Computed values

Calculations on Sc$_3$HfZr$_2$N$_6$ (scandium hafnium zirconium nitride) (C2/m) with DFT-r2SCAN yield a modulus of rigidity (G) of 177 GPa, an elastic modulus of 426 GPa, a Poisson's coefficient ν of 0.20, a mass per unit volume of 6.90 g cm⁻³, a bulk modulus under hydrostatic loading of 239 GPa and a universal elastic anisotropy index of 0.02. With DFT-r2SCAN, we obtain for ScNi4Zn (F-43m) a modulus of rigidity (G) of 75 GPa and an elastic modulus of 197 GPa. With r²SCAN+rVV10, we obtain for C$_{22}$H$_{17}$N (C2) a modulus of rigidity (G) of 3.4 GPa, an elastic modulus of 9.2 GPa, a Poisson's coefficient ν of 0.37, a mass per unit volume of 1.32 g cm⁻³, a bulk modulus under hydrostatic loading of 12.1 GPa and a universal elastic anisotropy index of 2.8. Calculations on Hf$_4$InC$_2$P (P-6m2) with DFT-r2SCAN yield a modulus of rigidity (G) of 109 GPa, an elastic modulus of 266 GPa, a Poisson's coefficient ν of 0.22, a mass per unit volume of 11.2 g cm⁻³, a bulk modulus under hydrostatic loading of 157 GPa and a universal elastic anisotropy index of 0.01. Calculations on LuB$_2$C$_2$ (P4/mbm) with DFT-r2SCAN yield a modulus of rigidity (G) of 129 GPa, an elastic modulus of 316 GPa, a Poisson's coefficient ν of 0.23, a mass per unit volume of 7.57 g cm⁻³, a bulk modulus under hydrostatic loading of 168 GPa and a universal elastic anisotropy index of 1.2. Calculations on Hf$_3$CoAl$_3$Ge$_2$ (hafnium cobalt aluminum germanide) (P-62m) with DFT-r2SCAN yield a modulus of rigidity (G) of 76.3 GPa, an elastic modulus of 193 GPa, a Poisson's coefficient ν of 0.26, a mass per unit volume of 9.19 g cm⁻³, a bulk modulus under hydrostatic loading of 136 GPa and a universal elastic anisotropy index of 0.48. Calculations on Al$_5$Ge (aluminum germanide) (Cmmm) with DFT-r2SCAN yield a modulus of rigidity (G) of 23 GPa and an elastic modulus of 62 GPa. Calculations on Ti4ZnN2 (Cmcm) with DFT-r2SCAN yield a modulus of rigidity (G) of 124 GPa and an elastic modulus of 307 GPa.